Computed values

NiSi₂(111) contact to Si(111) in the type-B epitaxial orientation, with bismuth substituted for silicon at the interface (1.95×10¹⁴/cm²) was studied in r2SCAN (remark: a nearly equal site gives another shift; an idealized interface; this method failed its lab check), where its n-type Schottky barrier height equals 0.34 eV and its hole Schottky barrier height equals 0.44 eV.
Within rev-vdW-DF2, fluorite EuF₂ (remark: the same as without the splitting, since it is a metal in rev-vdW-DF2) is found to have a highest zone-center phonon frequency with LO-TO splitting of 278 cm⁻¹. In experiments on it, the zone-centre LO phonon is 347 cm⁻¹ (fluorite, 298 K).